Au1 Pt7 (Fm-3m) was studied in r2SCAN meta-GGA, where its energy above the convex hull equals 32 meV per atom, its cohesive energy equals 5.37 eV atom⁻¹, its electronic DOS g(EF) equals 1.45 per eV per atom, its band value of the electronic specific heat coefficient equals 27.28 mJ/(mol K²), its density ρ equals 20.89 g cm⁻³ and its heat of formation with spin-orbit effects included equals 0.010 eV atom⁻¹.
Within PBEsol+DMFT, a (010)-oriented Bi1 Rh1 Sr1 surface (P2_1/m) (t_film = 4.5 Å) is found to have an electronic specific-heat coefficient γ of 7.767 mJ/(mol K²).
Hg2 O4 S1 (P2/c) was studied in r2SCAN+rVV10, where its phonon entropy Sph(50 K) equals 43.4 J/(mol K), its phonon entropy Sph(100 K) equals 87.5 J/(mol K), its phonon entropy Sph(200 K) equals 151.2 J/(mol K), its phonon entropy Sph(298 K) equals 197.4 J/(mol K), its phonon entropy Sph(600 K) equals 296.1 J/(mol K) and its phonon entropy Sph(1000 K) equals 378.7 J/(mol K). In the lab, Hg2 O4 S1 (P2/c) shows a standard entropy of 200.7 J/(mol K) (monoclinic, 298 K).
Within PBEsol+DMFT, O4 Se2 V3 (P3m1) is found to have an electronic specific-heat coefficient γ of 47.187 mJ/(mol K²).
Within r2SCAN+rVV10, Ba2 Ge1 S10 Sb4 (P4_2/mbc) is found to have a phonon entropy Sph(50 K) of 90 J/(mol K), a phonon entropy Sph(100 K) of 231 J/(mol K), a phonon entropy Sph(200 K) of 450 J/(mol K), a phonon entropy Sph(298 K) of 602 J/(mol K), a phonon entropy Sph(600 K) of 886 J/(mol K) and a phonon entropy Sph(1000 K) of 1100 J/(mol K).
Lu1 N4 Ti3 (P6_3/mmc) was studied in PBEsol+DMFT, where its electronic specific-heat coefficient γ equals 8.672 mJ/(mol K²).
Within PBEsol+DMFT, a (010)-oriented Hf1 N2 Ti2 surface (Immm) (t_film = 4.1 Å) is found to have an electronic specific-heat coefficient γ of 11.240 mJ/(mol K²).
La1 Pd2 Sb2 Sr1 (P6_3/mmc) was studied in r2SCAN+rVV10, where its energy above the convex hull equals 8 meV per atom, its cohesive energy equals 4.58 eV atom⁻¹, its electronic DOS g(EF) equals 0.28 per eV per atom, its band value of the electronic specific heat coefficient equals 3.96 mJ/(mol K²), its density ρ equals 7.24 g cm⁻³ and its heat of formation with spin-orbit effects included equals -1.136 eV atom⁻¹.
Within r2SCAN meta-GGA, Au5Zn8 is found to have a relative volume of formation of -0.955 %, a heat of formation (ΔH_form) of -230 kJ/mol, an E(compound) − E(competing phases) of 22 kJ/mol, a tensile modulus of 145 GPa, an inverse volume compressibility of 127 GPa and an elastic shear modulus of 55 GPa.
Be2 F8 Li3 Na1 (Ima2) (element: Li) was studied in a learned potential, harmonic, on a structure that the potential relaxed and DFT didn't, where its edge ratio ν_high/ν_low of the lowest-lying vibrational band gap predicted by an ML potential (1 for a gapless spectrum) equals 1.05, its EZP (ML potential) equals 67.3 meV per atom, its vibrational entropy at 298 K from a machine-learning potential equals 286 J/(mol K), its average vibrational frequency of Li from a machine-learning potential equals 306 cm^-1 and its MLIP-predicted per-axis RMS thermal displacement of Li atoms at 298 K equals 0.171 Å.
Within r2SCAN meta-GGA, La2Ir3AgSn4 (P-4m2) is found to have an energy above the convex hull of 40 meV per atom, a cohesive energy of 5.13 eV atom⁻¹, an electronic DOS g(EF) of 0.52 per eV per atom, a band value of the electronic specific heat coefficient of 12.3 mJ/(mol K²), a density ρ of 10.58 g cm⁻³ and a heat of formation with spin-orbit effects included of -0.604 eV atom⁻¹.
Within r2SCAN meta-GGA, Fe1 Mn3 Rh4 (Pmmm) is found to have an energy above the convex hull of 1 meV per atom, a cohesive energy of 4.91 eV atom⁻¹, an electronic DOS g(EF) of 0.40 per eV per atom, a band value of the electronic specific heat coefficient of 7.52 mJ/(mol K²) and a density ρ of 9.45 g cm⁻³.
Within r2SCAN meta-GGA, Ag2 Cu1 S6 Te2 (C2/m) is found to have an energy above the convex hull of 104 meV per atom, a cohesive energy of 2.90 eV atom⁻¹, an electronic DOS g(EF) of 0.29 per eV per atom, a band value of the electronic specific heat coefficient of 7.6 mJ/(mol K²), a density ρ of 5.11 g cm⁻³ and a heat of formation with spin-orbit effects included of 0.009 eV atom⁻¹.
Cu1 Ga1 Mg2 Se4 (I-42m) was studied in DFT (PBEsol), where its lowest q = 0 optical phonon frequency ν_opt (minus sign if imaginary) equals 60.74 cm^-1, its isotropically averaged linear thermal expansion coefficient (TEC) at 300 K equals 5.619 ppm/°C, its thermodynamic Grüneisen parameter γth at 300 K equals 0.596, its Cp(300 K) equals 186.88 J/(mol K) and its entropy (298.15 K) equals 281.84 J/(mol K).
Within PBEsol+DMFT, Y2Mo2O7 (Fd-3m) (-1% biaxial strain in the (001) plane) is found to have an electronic specific-heat coefficient γ of 126.9 mJ/(mol K²).
Within r2SCAN meta-GGA, Cu1 Sr2 Zn2 (C2/m) is found to have an energy above the convex hull of 27 meV per atom, a cohesive energy of 2.24 eV atom⁻¹, an electronic DOS g(EF) of 0.58 per eV per atom, a band value of the electronic specific heat coefficient of 6.80 mJ/(mol K²) and a density ρ of 4.61 g cm⁻³.
Within r2SCAN meta-GGA, As4 La2 Mn1 Rh3 (P-4m2) is found to have an energy above the convex hull of 22 meV per atom, a cohesive energy of 4.92 eV atom⁻¹, an electronic DOS g(EF) of 0.43 per eV per atom, a band value of the electronic specific heat coefficient of 10.1 mJ/(mol K²) and a density ρ of 8.23 g cm⁻³.
Within PBEsol+DMFT, Cd2 Fe1 Mn7 Ta2 (Pm) is found to have an electronic specific-heat coefficient γ of 101.09 mJ/(mol K²).
Within r2SCAN meta-GGA, Bi2 Mg1 Pd2 Zr1 (I-42d) is found to have a Cv (T = 50 K) of 57.0 J/(mol K), a Cv (T = 100 K) of 109.8 J/(mol K), a Cv (T = 200 K) of 137.4 J/(mol K), a Cv (T = 298 K) of 144.0 J/(mol K), a Cv (T = 600 K) of 148.2 J/(mol K) and a Cv (T = 1000 K) of 149.4 J/(mol K).
Within r2SCAN+rVV10, Ag1 C2 N3 (P3_121) is found to have a phonon entropy Sph(50 K) of 27.0 J/(mol K), a phonon entropy Sph(100 K) of 59.4 J/(mol K), a phonon entropy Sph(200 K) of 109.8 J/(mol K), a phonon entropy Sph(298 K) of 147.6 J/(mol K), a phonon entropy Sph(600 K) of 225.6 J/(mol K) and a phonon entropy Sph(1000 K) of 291.0 J/(mol K).
Within r2SCAN+rVV10, Br2 H1 La1 (P6_3/mmc) is found to have a phonon entropy Sph(50 K) of 19.6 J/(mol K), a phonon entropy Sph(100 K) of 52.8 J/(mol K), a phonon entropy Sph(200 K) of 98.8 J/(mol K), a phonon entropy Sph(298 K) of 128.8 J/(mol K), a phonon entropy Sph(600 K) of 188.4 J/(mol K) and a phonon entropy Sph(1000 K) of 236.4 J/(mol K).
Hf2 N1 Zn1 (R-3m) was studied in r2SCAN meta-GGA, where its energy above the convex hull equals 87 meV per atom, its cohesive energy equals 5.79 eV atom⁻¹, its electronic DOS g(EF) equals 0.33 per eV per atom, its band value of the electronic specific heat coefficient equals 3.12 mJ/(mol K²), its density ρ equals 11.78 g cm⁻³ and its heat of formation with spin-orbit effects included equals -1.048 eV atom⁻¹.
Within r2SCAN meta-GGA, Ga1 Ir1 U1 (P-62m) is found to have an energy above the convex hull of 0.0 meV per atom, a cohesive energy of 5.90 eV atom⁻¹, an electronic DOS g(EF) of 0.53 per eV per atom, a band value of the electronic specific heat coefficient of 3.72 mJ/(mol K²), a density ρ of 14.62 g cm⁻³ and a heat of formation with spin-orbit effects included of -0.787 eV atom⁻¹. When it is measured, the Sommerfeld coefficient is 41.1 mJ/(mol K²) (Fe2P type).
Ga1 Ni2 S2 Se1 (P1) was studied in r2SCAN meta-GGA, where its Cv (T = 50 K) equals 37.8 J/(mol K), its Cv (T = 100 K) equals 80.4 J/(mol K), its Cv (T = 200 K) equals 122.4 J/(mol K), its Cv (T = 298 K) equals 135.6 J/(mol K), its Cv (T = 600 K) equals 145.8 J/(mol K) and its Cv (T = 1000 K) equals 148.2 J/(mol K).